Computed values

[PBEsol] Sn2Ag2Ni3Co in Pm: unit cell volume = 114.5 Å³, number of formula units Z = 1
[SevenNet-l3i5 (machine-learned potential)] AgNi3Li3O8 in R-3m: unit cell volume (hexagonal axes, Z = 3) = 447.4 Å³
[PET-OMAD-S (machine-learned potential)] InGa6P7 in R3m: unit cell volume (hexagonal axes, Z = 3) = 875.3 Å³, volume per atom = 20.84 Å³
[r2SCAN] AlIn2P3 in Imm2: unit cell volume (12 atoms) = 286.1 Å³
[r2SCAN] Hg4SSe3 in R-3m: conventional cell volume (hexagonal axes) = 551.3 Å³, number of formula units Z = 3, volume per atom = 22.97 Å³
[r2SCAN] C15 Laves phase Ir2Ce: unit-cell volume = 436.3 Å³, number of formula units Z = 8
[PBEsol] WCu in Cmme: volume of the conventional unit cell (8 atoms) = 111.0 Å³
[GFN1-xTB (tight binding)] Si4Ge3C in P-43m: unit cell volume (Z = 1) = 155.9 Å³
[PBEsol] Rb2MgZnBr6 in P4/m: unit cell volume = 286.6 Å³, number of formula units Z = 1, volume per atom = 28.66 Å³
[HSE12s] Mg3Ir4Si in Fmmm: unit cell volume = 440.6 Å³, number of formula units Z = 4
[PET-OMat-S (machine-learned potential)] GaSb in Cmc21: conventional cell volume (Z = 4) = 240.3 Å³
[SCAN+rVV10] barium zirconate in R-3: conventional cell volume (hexagonal axes) = 485.9 Å³, number of formula units Z = 6
[r2SCAN] NpPtNaO6 in P-31c: volume of the unit cell (18 atoms) = 246.2 Å³
[HSE06] Pt3Zr2Y in P4/mmm: unit cell volume (6 atoms) = 118.6 Å³
[r2SCAN] Ti2HfBa3O9 in Cmm2: unit cell volume (Z = 2) = 406.2 Å³
[PBE] MgGeAs2 in I-42d: volume of the unit cell (Z = 4) = 408.7 Å³, volume per atom = 25.54 Å³